PET-MAD-S 1.6+D3(BJ) (machine-learned potential) predicts that rhombohedral Cd2Be3STe4 (R3m) has a unit cell volume (hexagonal axes) of 750.8 Å³, a number of atoms in the cell of 30 and a volume per atom of 25.03 Å³.
DFT (PBEsol) predicts that trigonal Ta3Rh3Cu4 (P3m1) has a unit cell volume of 142.1 Å³ and a number of formula units Z of 1.
DFT (PBE) predicts that orthorhombic WCr2B3 (Cmcm) has a cell volume V (Z = 4) of 218.5 Å³.
DFT (PBEsol) gives orthorhombic MnCoB2 (Pmn2_1) a volume of the conventional unit cell (Z = 2) of 62.44 Å³.